DFT results

At the DFT-r2SCAN level, Y$_2$Rh$_3$Au (space group R-3m, #166) shows a volume of the conventional unit cell (hexagonal axes) of 328.5 Å³ and a number of formula units Z of 3.

At the DFT-PBEsol level, A15 Nb$_3$Sn shows a volume of the conventional unit cell (Z = 2) of 145.2 Å³ and a volume per atom of 18.14 Å³.

According to DFT-r2SCAN, Sc$_3$Co$_7$Ni$_5$ (space group Fm-3m, #225) has a volume of the conventional unit cell of 1523 Å³ and a number of atoms in the cell of 120.

According to DFT-r2SCAN, Sn$_2$Cd$_3$Se$_2$Te$_3$ (space group C2/m, #12) has a volume of the conventional unit cell (Z = 2) of 556.8 Å³.

According to MS2, Hf$_2$Au (space group I4/mmm, #139) has a volume of the conventional unit cell (Z = 2) of 118.4 Å³.

According to DFT-PBE, LaIrSi (space group I4$_1$md, #109) has a volume of the conventional unit cell of 262.8 Å³ and a number of atoms in the cell of 12.

At the PET-OMat-S+D3(BJ) (machine-learned potential) level, ordered Hf$_{0.75}$Zr$_{0.25}$S$_2$ (space group R-3m, #166) shows a volume of the conventional unit cell (hexagonal axes) of 795.8 Å³ and a number of atoms in the cell of 36.

According to DFT-PBE, Li$_8$Ca$_3$Co$_4$ (space group Fm-3m, #225) has a volume of the conventional unit cell of 2203 Å³, a number of atoms in the cell of 120 and a volume per atom of 18.36 Å³.